DFT results

- EuPtAl2 (R3m): MACE-MPA-0 (machine-learned potential) volume 22 A^3/atom
- CsMnCrF$_6$ (P312): r2SCAN+U shifted to the HSE06 gap ordinary refractive index at 589 nm 1.47, refractive index at 589 nm for light polarized along c 1.45
- Si0.84375Ge0.15625/Si0.9375Sn0.0625 on Si0.5Ge0.5(001): HSE06 + spin-orbit coupling electron barrier from Si$_{0.84375}$Ge$_{0.15625}$ into Si$_{0.9375}$Sn$_{0.0625}$ 0.012 eV, hole barrier from Si$_{0.84375}$Ge$_{0.15625}$ into Si$_{0.9375}$Sn$_{0.0625}$ -0.002 eV, computed band gap of Si$_{0.84375}$Ge$_{0.15625}$ 0.849 eV, computed band gap of Si$_{0.9375}$Sn$_{0.0625}$ 0.859 eV
- Ti5Co6Ga (Immm): r2SCAN meta-GGA maximum ρλ over the transport axes 28.5 ×10⁻¹⁶ Ω m², transport spin polarization 85 %
- FeON (I4/mmm): r2SCAN and PBEsol+U highest polar longitudinal optical phonon frequency 563 cm^-1
- GaAl3P4 (P-43m): r2SCAN shifted to the HSE06 gap long-wavelength refractive index 2.77, high-frequency dielectric constant ε$_∞$ 7.67, real part of the complex refractive index at 589 nm 2.98, photon energy hν at the 1 per micron onset of direct absorption 3.29 eV, computed E$_{onset}$ − E$_g$ 0.98 eV, photon energy hν at the 10 per micron onset of direct absorption 3.87 eV
- FrAu$_3$Se$_2$ (C2/m): DD-r2SCANH computed E$_g$ 3.3 eV
- Ag$_2$HgGeS$_4$ (I$\bar{4}$2m), point defect H$_{\mathrm{i}}$: HSE06 hybrid DFT (+/0) level relative to the valence band maximum 1.22 eV, donor ionization energy (+/0) 0.01 eV
- Sc$_2$ZrGaN (P4/mmm): r2SCAN meta-GGA L* (CIELAB colour) 79, redness (a*) 0.00, yellowness (b*) 2, chroma in the CIE L*a*b* colour space 2
- Y$_2$Pt$_5$Ga$_4$ (Fmmm): r2SCAN meta-GGA volume 18 A^3/atom
- KAuS (Cmcm), free carriers (electrons): r2SCAN + spin-orbit coupling Seebeck coefficient (1e+18 cm⁻³ doping, 900 K) -596 μV K⁻¹, Seebeck coefficient (1e+19 cm⁻³ doping, 900 K) -398 μV K⁻¹, Seebeck coefficient (1e+20 cm⁻³ doping, 900 K) -211 μV K⁻¹, Seebeck coefficient (1e+21 cm⁻³ doping, 900 K) -104 μV K⁻¹
- Bi$_4$As$_3$Se (Pm): r2SCAN+rVV10 G 17.1 GPa, modulus of elasticity 45.7 GPa, Poisson ratio (ν) 0.34, mass density 8.55 g/cm3, modulus of hydrostatic compression 45.3 GPa, universal anisotropy factor A$_U$ 4.6
- monoclinic Nb$_2$Se (001)/trigonal La$_2$O$_3$ (0001) interface: r2SCAN+rVV10 with HSE06 band edges (remark: this method failed a lab check: a barrier's change between two metals on one substrate) electron injection barrier 1.78 eV, hole injection barrier 3.49 eV
- film of L12 Ni$_3$Si (100) on cubic Nb$_3$Sn (100): r2SCAN+rVV10 interfacial work of separation 4.65 J m-2, shortest interatomic distance across the interface 2.49 angstrom, work function difference (Ni$_3$Si minus Nb$_3$Sn) 0.92 eV
- BaBe2N2 (I4/mcm): HSE06 hybrid DFT computed direct band gap 2.37 eV, computed band gap including spin-orbit coupling 2.32 eV
- Y$_2$MnIr$_3$P$_4$ (P$\bar{4}$m2): r2SCAN meta-GGA mean atoms-in-molecules (AIM) basin volume for Y 14.5 Å3, mean atoms-in-molecules (AIM) basin volume for Mn 11.9 Å3, mean atoms-in-molecules (AIM) basin volume for Ir 19.7 Å3, mean atoms-in-molecules (AIM) basin volume for P 15.6 Å3
- Rb$_2$NaTiCl$_6$ (C2/m): r2SCAN+U+rVV10 minimum Ti–Cl interatomic distance 2.43 angstrom, minimum Na–Cl interatomic distance 2.68 angstrom, minimum Rb–Cl interatomic distance 3.43 angstrom
- Mg6Zn2Sn (Immm): r2SCAN meta-GGA 3d-projected local density of states at the Fermi level per eV per zinc atom 0.005, 5s-projected local density of states at the Fermi level per eV per tin atom 0.057, 5p-projected local density of states at the Fermi level per eV per tin atom 0.37
- Cu$_3$Zn$_2$ (R$\bar{3}$m): r2SCAN meta-GGA average partial charge on copper by Bader partitioning -0.07 e, average partial charge on zinc by Bader partitioning 0.11 e
- Mn$_2$Ir$_6$B (Fm$\bar{3}$m), 193Ir Mössbauer spectroscopy: r2SCAN meta-GGA Ir isomer shift relative to Ir metal 0.06 mm/s
- Ni$_5$InSe (P4/mmm): r2SCAN meta-GGA unscreened free-carrier plasma energy ħω_p 3.01 eV, lowest bare plasma energy over all polarisations 2.93 eV, energy of the lowest plasmon mode 15.67 eV, quasi-static Q$_{LSPR}$ (−ε$_1$/ε$_2$) at 633 nm 0.59, α$_s$ (opaque sample) 37 %, visible light transmittance of a 10 nm film 30 %
- Ta$_3$Mn$_3$Ir$_3$Al$_2$Tl (Imm2), biaxially strained by -2.25% in the (001) plane: SCAN+rVV10 computed E$_g$ 0.4 eV
- Zr2Mn2Sn (Cmmm): r2SCAN meta-GGA incompressibility 91 GPa
- NbNiAu (P$\bar{6}$m2): r2SCAN meta-GGA minimum Ni–Au interatomic distance 2.53 angstrom, smallest niobium–niobium separation d$_{min}$ 2.71 angstrom